Calculated properties

We ran LDA on FeIr₇ (space group Fm3̄m) (remark: not the ground state; doubtful) and found that its volume of the unit cell is 433.0 Å³ and its number of atoms in the cell is 32.

We ran HSEsol on K₂PdAs₂ (space group Cmcm) and found that its volume of the unit cell is 551.8 Å³ and its number of atoms in the cell is 20.

When Sr8Rh3NbO16 (space group I-42m) is calculated with r²SCAN, the volume of the unit cell (56 atoms) is 777.3 Å³.

When PbGe (space group F4̄3m) is calculated with GGA-PBE, the volume of the unit cell (8 atoms) is 273.7 Å³.

We ran PET-OMAD-S (machine-learned potential) on CuInSn (space group P4mm) and found that its volume of the unit cell (6 atoms) is 122.3 Å³ and its volume per atom is 20.39 Å³.

When CaCu₂O₄ (space group I4₁/a) is calculated with r2SCAN+U+rVV10, the volume of the unit cell (Z = 4) is 302.1 Å³ and the volume per atom is 10.79 Å³.

We ran rev-vdW-DF2 on TaWTiS₆ (space group Cm) and found that its volume of the unit cell is 335.7 Å³, its number of formula units Z is 2 and its volume per atom is 18.65 Å³.

When monoclinic ZrO2 (space group P21/c) is calculated with rigid-ion Morse (force field), the volume of the unit cell (12 atoms) is 141.6 Å³.